Formula & Space group & Case & Theory & Remark & Result \\
\hline
monoclinic RhICl₂ & C2/m & - & r2SCAN+rVV10 & - & nearest neighbours (Rh–Cl) 2.35 Å; nearest neighbours (Rh–I) 2.62 Å \\
amorphous Dy0.8Hf0.2O1.6 on 4H-SiC & - & - & DFT-r2SCAN & a learned potential made the glass & insulator density 8.537 g/cm³; insulator's optical permittivity 3.921 \\
tetragonal InNb₃Ti₄ & P4/mmm & - & DFT-r2SCAN & - & absorption of a small sphere in water (400 to 700 nm) 15 μm²/μm³; absorption of a small sphere in water (700 to 1350 nm) 3.8 μm²/μm³ \\
SrAsO3 & P1 & - & DFT-r2SCAN & - & elastic constant (C44) 24.0 GPa; elastic constant (C55) 26.5 GPa; elastic constant (C66) 32.0 GPa; elastic constant (C14) 2.6 GPa; elastic constant (C15) -1.4 GPa; elastic constant (C16) -6.2 GPa \\
triclinic PuAgLi₂Br₈ & P1̄ & - & r2SCAN+U & - & volume 30.4 Å³ per atom \\
monoclinic Ni₃Te₂ & C2/m & - & DFT-HSE06 & - & calculated band gap 0.00 eV \\
orthorhombic Sc₂EuSe₄ & Pnma & - & r2SCAN shifted to the HSE06 gap & - & calculated onset above band gap 0.00 eV; direct absorption at 589 nm 13 per μm; efficiency of an ideal solar cell 0.5 μm thick by direct absorption 32.2 % \\
Y2MnS4 & Fd-3m & at 300 K & DFT-r2SCAN & - & median free path (heat carriers) 130 nm; median speed (heat carriers) 2.6 km/s; median lifetime (heat carriers) 53 ps \\
orthorhombic NbCu₂KSe₄ & Ama2 & Cu_K defect & DFT-HSE06 & - & transition level above valence band (0/-1) 2.19 eV; transition level below conduction band (0/-1) 0.02 eV \\
rhombohedral Mg₃Be₄Se₂Te₅ & R3m & - & DFT-PBEsol & doubtful & electron effective mass 0.22 electron masses \\
orthorhombic AlPdNb & Cmcm & - & DFT-r2SCAN & - & unscreened plasma energy of free electrons 5.59 eV; least unscreened plasma energy over polarisations 3.98 eV; lowest plasmon 17.72 eV; plasmonic quality −ε1/ε2 at 633 nm 0.26; sunlight absorbed by an opaque piece 38 %; daylight through a 10 nm film 28 % \\
rhombohedral Al₂Pd₇Ca₃ & R3̄m & - & DFT-r2SCAN & - & mean Bader charge (Ca) 1.39 e; mean Bader charge (Pd) -1.11 e; mean Bader charge (Al) 1.79 e \\
orthorhombic Th₂CuAcN₄ & Cmcm & - & r2SCAN+SOC & - & r2SCAN gap with the coupling 0.99 eV \\
orthorhombic Ni₂MgCa₂ & Immm & - & DFT-r2SCAN & - & nearest neighbours (Ni–Ni) 2.34 Å; nearest neighbours (Mg–Ni) 2.66 Å; nearest neighbours (Ca–Ni) 2.99 Å \\
AuBGeS4 & I-4 & on the lattice of AgBGeS4 & MS0 & - & calculated band gap 1.18 eV \\
tetragonal Re₂Nb₈O₇ & P4/mmm & - & r2SCAN, with independent particles & - & film's extinction coefficient k at 193 nm 2.16; film's refractive index n at 193 nm 1.57; thickness for an optical density of 3 at 193 nm 50 nm \\
M'-lutetium tantalate & P2/c & - & DFT-r2SCAN & - & calculated smallest direct gap 4.897 eV \\
a-Zn₀.₉Ga₀.₁O₁.₀₅/4H-SiC & - & - & dielectric-dependent PBE0 & a learned potential made the glass & calculated insulator gap 2.984 eV \\
MgS0.5625Se0.4375/MgS0.25Se0.75 on InP(001) & - & - & HSE06+SOC & - & electron barrier from the first layer into the second -0.061 eV; hole barrier from the first layer into the second -0.130 eV; calculated first layer's gap 3.814 eV; calculated second layer's gap 3.623 eV \\
hexagonal PbSeHI & P6₃mc & - & r2SCAN+rVV10 & - & formation energy -0.39 eV per atom \\
Ni5Rh5Pt2 & C2/m & - & r2SCAN+SOC & - & magnetic anisotropy constant 1.80 MJ/m³; magnetic anisotropy energy 0.17 meV per magnetic atom; magnetic anisotropy field 6.2 T; magnetic hardness parameter 2.06; bound on the energy product 106 kJ/m³; spin magnetisation 0.73 T \\
La3Ru3Al & Cmcm & - & DFT-r2SCAN & - & absorption of a small sphere in water (400 to 700 nm) 12 μm²/μm³; absorption of a small sphere in water (700 to 1350 nm) 3.9 μm²/μm³ \\
LiCa2C3H & P4/mbm & - & DFT-r2SCAN & - & field gradient Vzz (Li) -0.084 ×10²¹ V/m²; field gradient's asymmetry (Li) 0.00; quadrupole coupling size (Li) 0.081 MHz; highest NQR line (Li) 0.040 MHz; field gradient Vzz (Ca) 2.24 ×10²¹ V/m²; field gradient's asymmetry (Ca) 0.67 \\
(112̄0)-oriented hexagonal ZnSrOTe surface & P6₃mc & thickness t = 10.4 Å & DFT-HSE06 & - & surface energy 0.42 J/m² \\